Computed values

At the r²SCAN level, Cu5ZnGa2 (I4/mmm) shows a ρλ product along the least favorable axis of 10.7 ×10⁻¹⁶ Ω m².
According to r²SCAN, Ca3Au4Zn4 (Immm) has a ρλ product along the least favorable axis of 20.7 ×10⁻¹⁶ Ω m².